Simulation summary

Sc2Co3Si (#194) was studied in WC (remark: doubtful: it includes the strain energy of another functional's geometry), where its energy of formation equals -0.6 eV per atom.
A H(i) center in K2GeSe3 (#2) (under the most favorable growth conditions for the defect) was studied in r2SCAN+rVV10 with HSE06 band edges, where its formation energy with Fermi level in mid gap equals 1.41 eV.
SrZr4Se8 (#166) was studied in r2SCAN+rVV10, where its mean Bader basin volume (Sr) equals 19.4 Å³, its mean Bader basin volume (Zr) equals 13.7 Å³ and its mean Bader basin volume (Se) equals 35.2 Å³.
Cu2O3 (Fdd2) was studied in r²SCAN, where its energy above hull equals 73 meV/atom, its cohesive energy equals 3.81 eV/atom and its density equals 5.93 g/cm³.
Within HSE06 + SOC, Si0.5625Ge0.4375/Ge on Si0.25Ge0.75(001) is found to have an electron barrier from the first layer into the second of 0.352 eV, a hole barrier from the first layer into the second of -0.447 eV, a calculated first layer's gap of 0.798 eV and a calculated second layer's gap of 0.704 eV.
CsKIn2Cl6 (#146) was studied in r2SCAN+D3(BJ)-ATM, where its mean electronic relative permittivity equals 3.357 and its long-wavelength refractive index (mean over directions) equals 1.832.
Within r²SCAN, CaHfV2O8 (I-4m2) is found to have a refractive indices for light polarised (across c) of 2.003 and a refractive indices for light polarised (along c) of 2.212.
GaSnTaO6 (#102) (elements: metals) was studied in LDA, where its energy of the cheapest swap of two unlike atoms equals 0.06 eV.
Hg2SeS4 (#5) was studied in HSE, where its calculated least direct gap equals 2.37 eV and its calculated band gap with spin-orbit coupling equals 2.30 eV.
Within r²SCAN, MoPd2Pt3 (#65) is found to have a nearest neighbours (Mo–Pd) of 2.72 Å, a nearest neighbours (Pd–Pt) of 2.73 Å and a nearest neighbours (Pt–Pt) of 2.74 Å.
Within PBEsol+SOC, NbCo4Mo (C2/m) is found to have a calculated band gap of 0.0 eV.
C12H9FN2O (#9) was studied in r2SCAN+rVV10, where its distance to the next valence band equals 0.00 eV.
P42/nmc ZrO2(001) on Fm-3m SrO(100), fit 2 was studied in r2SCAN+rVV10, where its work of separation equals 0.857 J/m², its shortest distance across equals 1.96 Å and its interface dipole equals 1.82 eV.
Ag2CrO2 (P-3m1) was studied in r2SCAN+U, where its field gradient Vzz (O) equals 2.37 ×10²¹ V/m², its field gradient's asymmetry (O) equals 0.00, its quadrupole coupling size (O) equals 1.47 MHz and its highest NQR line (O) equals 0.440 MHz.
Ag2AlCl6 (#15) was studied in r2SCAN+rVV10, where its electrons per atom (filled shells, Ag 4d) equals 9.7, its band centre from the Fermi level (filled shells, Ag 4d) equals -2.71 eV, its electrons per atom (filled shells, Al 3p) equals 1.4, its electrons per atom (filled shells, Cl 3p) equals 5.5 and its band centre from the Fermi level (filled shells, Cl 3p) equals -2.67 eV.
ScSbO4 (#14) was studied in r²SCAN, where its energy of formation equals -2.6 eV per atom.
Within r²SCAN, V2B3 (#63) is found to have an energy of formation of -0.8 eV per atom. When it is measured, the formation enthalpy is -345.18 kJ/mol (298 K).
Fe4(P4O13)(PO4)(P2O7) (#2) was studied in r2SCAN+U, where its nearest neighbours (P–O) equals 1.48 Å and its nearest neighbours (Fe–O) equals 1.90 Å.
Within r²SCAN, Ac4Rh3 (#12) is found to have a nearest neighbours (Ac–Rh) of 2.88 Å.
Within r2SCAN+rVV10 with HSE06 band edges, Fm-3m calcium oxide (100) deposited on I4_122 cadmium diarsenide (100) is found to have a valence offset (film less substrate) of -2.23 eV and a conduction offset (film less substrate) of 2.18 eV.
YScMnNiIr (#13) was studied in r²SCAN, where its largest atomic moment equals 3.64 μB, its magnetisation equals 0.00 T, its size of the spin polarisation at Fermi level equals 0.00 % and its lead of parallel spins over the best other order equals -61 meV per magnetic atom.
Y2NbRuSi2 (#115) was studied in r²SCAN, where its bulk modulus equals 110 GPa.
Within vdW-DF2, Ge substituting for In (site 2 of 3) in Ag3CuIn4Te8 (P-4) (1 in 8) (remark: doubtful: it includes the strain energy of another functional's geometry) is found to have a substitution energy of 0.9 eV.
Ta5Mo3 (#10) was studied in r²SCAN, where its states at the Fermi level per eV per atom of its element (Ta 5d) equals 0.70 and its states at the Fermi level per eV per atom of its element (Mo 4d) equals 0.57.